| Crystal | Symmetry | Functional | Remark | Result |
|---|---|---|---|---|
| La11Se8S8 | C2 | r²SCAN | - | total spin moment 0.00 μB/formula unit |
| SrAlSiH | P3m1, No. 156 | r²SCAN+rVV10 | - | magnetic moment 0.00 μB/formula unit |
| Na3UGe2Se6 | C2/m | r²SCAN+rVV10 | - | total spin moment 0.00 μB/formula unit |
| VTe2 | P63mc, No. 186 | r²SCAN+SOC | doubtful; another spin order may be lower | magnetic moment 1.36 μB per formula unit |
| K2PtS2 | Immm, No. 71 | r²SCAN+rVV10 | - | total spin moment 0.00 μB per formula unit |
| PbS3 | Aea2, No. 41 | r²SCAN+rVV10 | - | total spin moment 0.00 μB per formula unit |
| Ni5V2O8F4 | C2/m, No. 12 | r²SCAN+rVV10 | - | net moment 0.00 μB/formula unit |
| Ni6GaTe2 | Cmmm, No. 65 | r²SCAN | - | net moment 0.00 μB/formula unit |
| MgCuP | Pnma | r²SCAN | - | magnetic moment 0.00 μB/formula unit |
| RbAgNd2Se4 | Cmcm, No. 63 | PBE | 4f moments left out | total magnetic moment 0.00 μB per formula unit |
| LuSbO2S | P2/c | PBE | - | total magnetic moment 0.00 μB/formula unit |
| Mn9Cu3C2N | P-3m1, No. 164 | AM05 | another spin order may be lower | magnetic moment 19.06 μB per formula unit |
| Rb2TiO3 | Cmcm, No. 63 | r²SCAN | - | net moment 0.00 μB/formula unit |
| Sc3VO6 | R-3 | r²SCAN+U | the magnetic order is undecided | net magnetic moment 2.0 μB per formula unit |
| Rb2B4O7 | Fdd2, No. 43 | r²SCAN+rVV10 | - | net magnetic moment 0.00 μB per formula unit |
| Gd6PdGa2 | Immm, No. 71 | r²SCAN | - | magnetic moment per formula unit 0.00 μB |